DFT results

Q: What does DFT-r2SCAN give for Li$_{7}$CuFe$_{2}$O$_{10}$ (C2)?
A: The magnetic moment is 0.00 μB/formula unit.

Q: What does AM05+U give for MgMn$_{2}$Hg$_{2}$Te$_{5}$ (Imm2) (remark: not the ground state)?
A: The magnetic moment per formula unit is 10.0 μB.

Q: What does r2SCAN+U give for Sr$_{2}$Cu(PO$_{4}$)$_{2}$ (C2/m)?
A: The M$_{tot}$ is 0.00 μB per formula unit.

Q: What does DFT-r2SCAN give for Mg$_{10}$Cu$_{9}$Si$_{2}$ (Fmm2)?
A: The M$_{tot}$ is 0.00 μB per formula unit.